Computed values

According to SevenNet-0 (machine-learned potential), LiY3Pd2Cd2 (#166) has a volume of the conventional unit cell (hexagonal axes) of 577.2 Å³ and a number of atoms in the cell of 24.